When rhombohedral BaMnMo2O8 (space group R-3, rhombohedral) is calculated with r²SCAN+U, the incompressibility is 48 GPa.

When n-type carriers in orthorhombic Sr2AuN (space group Cmcm, orthorhombic) is calculated with HSE06 with spin–orbit coupling, the max. power factor/τ (T = 300 K) is 26 ×10¹⁰ W/(m K² s), the max. power factor/τ (T = 600 K) is 37 ×10¹⁰ W/(m K² s) and the max. power factor/τ (T = 900 K) is 34 ×10¹⁰ W/(m K² s).